First-principles data

With PBE, we obtain for cerium tantalum nitride (CeTaN3) (space group Pnma) a formation energy of -1.29 eV per atom.
Calculations on RhBe (space group P213) with r2SCAN yield a formation energy of -0.41 eV per atom.
Calculations on G-La2Si2O7 (space group P21/c) with r2SCAN yield a formation energy of -3.48 eV per atom.
With HSE06, we obtain for KSbF6 (space group P312) a formation energy of -2.66 eV per atom.
With PBE, we obtain for La2Cu2Ag (space group I4/mmm) a formation energy of -0.04 eV per atom.
Calculations on BaPtP (space group P-6m2) with r2SCAN+rVV10 yield a formation energy of -1.18 eV per atom.
Calculations on RaPtI6 (space group R-3) with r2SCAN+rVV10 yield a formation energy of -0.78 eV per atom.
Calculations on In3Hf4Ta3O20 (space group P21) with r2SCANh yield a formation energy of -3.07 eV per atom.
With r2SCAN+rVV10, we obtain for Hg2UO4 (space group P2/m) a formation energy of -1.99 eV per atom.
With r2SCAN+rVV10, we obtain for VOBr2 (space group Immm) a formation energy of -1.61 eV per atom.
Calculations on LaIrZn (space group P-62m) with r2SCAN yield a formation energy of -0.66 eV per atom.
Calculations on CrTcF7 (space group Cmmm) with r2SCAN+U yield a formation energy of -2.62 eV per atom.
With r2SCAN+rVV10, we obtain for BaAu2(SO4)4 (space group C2/m) a formation energy of -1.40 eV per atom.
Calculations on CsSnSb (space group Imm2) with r2SCAN+rVV10 yield a formation energy of -0.42 eV per atom.
Calculations on Ta3VZr4C4N4 (space group P3m1) with PBEsol yield a formation energy of -0.78 eV per atom.
With r2SCAN+rVV10, we obtain for PbSnTe2 (space group R-3m) a formation energy of -0.38 eV per atom.